DFT results

| Crystal | Space group | Functional | Static dielectric constant κ |
|---|---|---|---|
| LiCdIrH6 | F-43m | PBEsol | 20.0 |
| cubic Ba2PtZrO6 | Fm-3m, #225 | r²SCAN | 19.7 |